Simulation summary

When Ru4CoAl5 (P4/mmm) is calculated with PBEsol+DMFT, the Sommerfeld constant is 20.14 mJ/(mol K²).
We ran DFT-r2SCAN on Fe2Cr (P-3m1) and found that its energy above the convex hull is 190 meV atom⁻¹, its cohesive energy per atom is 4.08 eV atom⁻¹, its total DOS at the Fermi energy is 0.81 per eV per atom, its unenhanced Sommerfeld coefficient γ is 5.73 mJ/(mol K²) and its density is 7.91 g/cc.
We ran DFT-r2SCAN on cubic Laves phase Co2Zr and found that its phonon contribution to the entropy (T = 50 K) is 7.2 J/(mol K), its phonon contribution to the entropy (T = 100 K) is 27.6 J/(mol K), its phonon contribution to the entropy (T = 200 K) is 66.0 J/(mol K), its phonon contribution to the entropy (T = 298 K) is 92.7 J/(mol K), its phonon contribution to the entropy (T = 600 K) is 143.1 J/(mol K) and its phonon contribution to the entropy (T = 1000 K) is 180.9 J/(mol K).
When Ga4Pd3IrSr2 (P-4m2) is calculated with DFT-r2SCAN, the energy above the convex hull is 20 meV atom⁻¹, the cohesive energy per atom is 4.16 eV atom⁻¹, the total DOS at the Fermi energy is 0.41 per eV per atom, the unenhanced Sommerfeld coefficient γ is 9.7 mJ/(mol K²), the density is 8.18 g/cc and the formation energy E_f calculated with spin–orbit coupling (SOC) is -0.720 eV atom⁻¹.
We ran DFT-PBEsol on SrSO4 (I41/amd) and found that its S_298.15 is 115.92 J/(mol K). Experimentally, SrSO4 (Pnma) has a standard entropy of 121.8 J/(mol K) (298 K).
When ordered GaP0.8As0.2 (I-4m2) is calculated with DFT-r2SCAN, the lowest ω_opt(Γ) (< 0 if imaginary) is 69.96 cm⁻¹, the average linear thermal expansion coefficient at 300 K is 4.836 ×10⁻⁶ K⁻¹, the Gruneisen gamma at 300 K is 0.695, the heat capacity Cp at 300 K is 44.16 J/(mol K) and the S_298.15 is 54.86 J/(mol K).
We ran DFT-r2SCAN on BaPd4Sn12 (Im-3) and found that its energy above the convex hull is 30 meV atom⁻¹, its cohesive energy per atom is 3.73 eV atom⁻¹, its total DOS at the Fermi energy is 0.42 per eV per atom, its unenhanced Sommerfeld coefficient γ is 16.8 mJ/(mol K²), its density is 7.67 g/cc and its formation energy E_f calculated with spin–orbit coupling (SOC) is -0.346 eV atom⁻¹.
When Sn2InLa5 (I4/mcm) is calculated with DFT-r2SCAN, the energy above the convex hull is 33 meV atom⁻¹, the cohesive energy per atom is 4.28 eV atom⁻¹, the total DOS at the Fermi energy is 0.74 per eV per atom, the unenhanced Sommerfeld coefficient γ is 13.92 mJ/(mol K²), the density is 6.46 g/cc and the formation energy E_f calculated with spin–orbit coupling (SOC) is -0.714 eV atom⁻¹.